First-principles data

## Sc2S3-type lutetium(III) selenide, for T = 300 K
r2SCAN+rVV10 results
median mean free path of heat-carrying phonons: 65 nm
median heat-carrier speed: 1.8 km/s
median lifetime of heat-carrying phonons: 30 ps

## BaErCuS3 (space group Cmcm), at 600 K
r2SCAN results
median mean free path of heat-carrying phonons: 9.6 nm
median heat-carrier speed: 1.9 km/s
median lifetime of heat-carrying phonons: 5.3 ps

## Ba₃MnHf₂O₉ (space group P3̄m1), for T = 300 K
r2SCAN+U results
median mean free path of heat-carrying phonons: 63 nm
median heat-carrier speed: 3.0 km/s
median lifetime of heat-carrying phonons: 19 ps

## MgZn₂O₃ (space group Cc), for T = 600 K
r2SCAN results
median mean free path of heat-carrying phonons: 55 nm
median heat-carrier speed: 3.4 km/s
median lifetime of heat-carrying phonons: 14 ps